Calculations on Al2B3N5 (Cm) with MACE-MPA-0 (machine-learned potential) yield a cell volume of 181.8 Å³ and a number of formula units Z of 2. Calculations on NiV2Se6 (C2/m) with r2SCAN yield a volume of the conventional unit cell (Z = 2) of 374.8 Å³ and a volume per atom of 20.82 Å³. Calculations on Hf$_{4}$Mo$_{3}$Al$_{5}$ (P$\bar{6}$m2, No. 187) with r2SCAN yield a conventional cell volume of 208.6 Å³, a number of formula units Z of 1 and a volume per atom of 17.38 Å³. Calculations on SrO (P6$_{3}$/mmc, No. 194) with PBEsol+D3(BJ) yield a volume of the conventional unit cell (Z = 2) of 64.55 Å³ and a volume per atom of 16.14 Å³. With B3LYP, we obtain for Cu$_{16}$Al$_{16}$GeTe$_{15}$S$_{16}$ (P1, No. 1) a unit cell volume (Z = 1) of 1524 Å³. Calculations on Lu3Co11B4 (P6/mmm) with PBE yield a unit cell volume of 207.7 Å³ and a number of atoms in the cell of 18. Calculations on InP (R$\bar{3}$m, No. 166) with LDA yield a cell volume V (hexagonal axes) of 296.6 Å³ and a number of formula units Z of 6. With PET-OMat-S (machine-learned potential), we obtain for Pb$_{3}$Hg$_{2}$S$_{3}$Se$_{2}$ (R3m, No. 160) a conventional cell volume (hexagonal axes, Z = 3) of 778.9 Å³. With r²SCAN+rVV10, we obtain for KNaSrHgSbAs (Pmc2$_{1}$, No. 26) a cell volume (Z = 2) of 343.2 Å³. With MS-PBEl, we obtain for HfPdAgAl (F$\bar{4}$3m, No. 216) a unit cell volume (Z = 4) of 268.8 Å³. With EAM (force field), we obtain for Co$_{10}$NiPtAl$_{4}$ (Imm2, No. 44) a unit cell volume of 396.6 Å³, a number of atoms in the cell of 32 and a volume per atom of 12.39 Å³. With PBE, we obtain for CuF$_{3}$ (R$\bar{3}$c, No. 167) a volume of the conventional unit cell (hexagonal axes, Z = 6) of 293.8 Å³. With r²SCAN+rVV10, we obtain for PtCu (Pmma, No. 51) a cell volume (Z = 2) of 53.11 Å³ and a volume per atom of 13.28 Å³. Calculations on Li2FeI4 (Pnma) with r²SCAN+rVV10 yield a volume of the unit cell of 872.5 Å³ and a number of atoms in the cell of 28. Calculations on GdSn$_{3}$ (P4/mmm, No. 123) with r2SCAN yield a unit cell volume (Z = 1) of 104.0 Å³. With PET-OMat-S (machine-learned potential), we obtain for Ru4GeSi3 (R3) a volume of the unit cell (hexagonal axes) of 326.6 Å³ and a number of formula units Z of 3.